formula & symmetry & system & method & result \\
\hline
hexagonal BaMn(CO$_{3}$)F$_{2}$ & P6$_{3}$/m & - & r2SCAN+U & elastic tensor component C$_{11}$ 131 GPa; elastic tensor component C$_{12}$ 67.5 GPa; elastic tensor component C$_{13}$ 35.4 GPa; elastic tensor component C$_{33}$ 86.4 GPa; elastic tensor component C$_{44}$ 32.5 GPa \\
tetragonal WFe$_{2}$Ni & P4/mmm & +1.6% biaxial (001) strain at constant perpendicular cell length & r²SCAN & density of states within about 0.2 eV of the Fermi energy 0.586 states/eV per atom; Fermi velocity averaged over the Fermi surface 3.381 10⁵ m/s; spin polarisation in the vicinity of the Fermi level -27.03 %; maximum atom-resolved spin moment 1.808 μ_B; orbital moment m$_{orb}$ of the most strongly magnetic element 0.046 μ_B; strain energy E$_{s}$ 10.02 meV/atom \\